First-principles data

RhCo2 in P-3m1 by DFT-PBEsol → volume of the conventional unit cell 69.86 Å³, number of formula units Z 2, volume per atom 11.64 Å³
CsAlGeO4 in Pna2_1 by DFT (r2SCAN) → volume of the unit cell 486.4 Å³, number of formula units Z 4
Ca2Cd2ZnO5 in R-3m by DFT (r2SCAN) → volume of the unit cell (hexagonal axes) 376.5 Å³, number of formula units Z 3
Zn2SbAs in Pca2_1 by DFT (r2SCAN) → volume of the unit cell 349.4 Å³, number of formula units Z 4
Mn3As in I4mm by DFT (r2SCAN) → volume of the conventional unit cell 113.7 Å³, number of atoms in the cell 8
YScSe2 in R3m by DFT (r2SCAN) → cell volume (hexagonal axes) 268.9 Å³, number of atoms in the cell 12
CoNiB2 in Amm2 by MACE-MPA-0 (machine-learned potential) → cell volume V 63.06 Å³, number of formula units Z 2
Tl2WO4 in I-42m by DFT-PBEsol → cell volume (Z = 2) 368.3 Å³
W3MoO12 in I4mm by DFT (LDA) → cell volume (32 atoms) 436.8 Å³, volume per atom 13.65 Å³
BiTaSe4 in I41/a by HISS+SOC → unit-cell volume 659.4 Å³, number of atoms in the cell 24
Ag3WO3F3 in R3 by DFT (r2SCAN) → cell volume (hexagonal axes) 420.6 Å³, number of atoms in the cell 30
La2Pt8NiPd in P-6m2 by PET-OMat-S (machine-learned potential) → cell volume V (Z = 1) 222.1 Å³, volume per atom 18.51 Å³
MgAl2Ge2 in P-3m1 by DFT (r2SCAN) → cell volume V 98.30 Å³, number of atoms in the cell 5
α-V2O5 in Pmmn by MACE-MPA-0 (machine-learned potential) (remark: doubtful: it relaxed to a cell whose proportions differ from the given one's by over 8%) → unit cell volume 200.7 Å³, number of formula units Z 2
Co2Pt3Si10 in I4/mmm by PET-MAD-S 1.6 (machine-learned potential) → unit cell volume 435.2 Å³, number of atoms in the cell 30
CdIn in P-6m2 by DFT (LDA) → volume of the unit cell 44.87 Å³, number of atoms in the cell 2
Pd5Cu4 in I4/mmm by PET-OMat-S (machine-learned potential) → unit-cell volume (Z = 2) 249.7 Å³
MgSrPdAg in R3m by DFT (LDA) → unit cell volume (hexagonal axes, Z = 3) 274.4 Å³, volume per atom 22.87 Å³
LiNpO4 in Cmmm by r2SCAN+rVV10 → volume of the unit cell (Z = 2) 142.3 Å³, volume per atom 11.86 Å³
La16CuNi7O32 in P-1 by r2SCAN+U → unit cell volume 764.4 Å³, number of atoms in the cell 56, volume per atom 13.65 Å³
ScAsSe in Pnma by DFT (r2SCAN) → unit cell volume (Z = 4) 237.6 Å³
Mg5Ga4Bi in P4/mmm by DFT (r2SCAN) → unit cell volume (10 atoms) 203.4 Å³
Ca3InN in Pm-3m by vdW-DF3-opt1 → unit cell volume (Z = 1) 115.6 Å³
Ti2Co3Ga in R-3m by DFT (r2SCAN) → volume of the conventional unit cell (hexagonal axes) 227.6 Å³, number of formula units Z 3
Hf2N2O in I4/mmm by DFT (r2SCAN) → cell volume (10 atoms) 171.5 Å³
Li2MnTeO6 in R3 by DFT-PBE → volume of the unit cell (hexagonal axes, Z = 3) 292.2 Å³
In2Ga5PBi6 in R3m by DFT (r2SCAN) → unit cell volume (hexagonal axes) 1347 Å³, number of atoms in the cell 42, volume per atom 32.08 Å³
BiScS3 in R3c by DFT (r2SCAN) → unit cell volume (hexagonal axes, Z = 6) 720.3 Å³
Sc2S3 in C2/c by DFT (r2SCAN) → unit cell volume 426.4 Å³, number of formula units Z 4, volume per atom 21.32 Å³
Cr4Fe2PtNi3 in P4mm by DFT (r2SCAN) (remark: doubtful: it relaxed to a cell whose proportions differ from the given one's by over 8%) → volume of the conventional unit cell (10 atoms) 121.6 Å³, volume per atom 12.16 Å³
CsAuCdTe2 in Cmme by SevenNet-0 (machine-learned potential) → unit cell volume (20 atoms) 800.9 Å³
TiFeCoSi in F-43m by DFT (r2SCAN) → volume of the unit cell (16 atoms) 185.4 Å³